We ran r²SCAN on a neutral missing Pd atom (next to 8 Pd and 4 Ti) in tetragonal TiPd6Bi (P4/mmm) (32-atom supercell) and found that its density of states within about 0.4 eV of the Fermi energy is 0.500 states/eV per atom.